With r²SCAN+rVV10+SOC, we obtain for neutral antisite silver on the tin sublattice (next to 12 Cu) in AgCu8Sn3 (C2, no. 5) (48-site supercell, all Δμ = 0 relative to the elemental phases) (remark: doubtful: it includes the strain energy of another functional's geometry) an energy of formation of 0.25 eV. Calculations on Zn substituting for Al (site 2 of 2) in TaCo4Al3 (I4/mmm) (1 in 12) with r²SCAN+rVV10 (remark: doubtful) yield a spin polarisation of the electronic states near the Fermi level of 32.06 % and a net spin magnetization integrated over the cell of 9.152 μ_B. With r²SCAN+U+rVV10 shifted to the HSE06 gap, we obtain for Co(H3PO4)2(H2PO4)2 (P-1, no. 2) a direct absorption onset at α = 1 μm⁻¹ of 6.32 eV, a calculated offset of the absorption onset above the band gap of 1.29 eV, a direct absorption onset at α = 10 μm⁻¹ of 8.23 eV, a direct absorption coefficient at 589 nm of 0.00 per μm and a photovoltaic efficiency limit of a 0.5 μm film from direct optical transitions of 0.0 %. With MACE-MPA-0 (machine-learned potential), we obtain for CsCl-type cobalt aluminide (biaxial ε∥ = +3%, (111) plane) a lowest optical-branch frequency at the BZ center (negative for an imaginary mode) of 239.1 cm-1.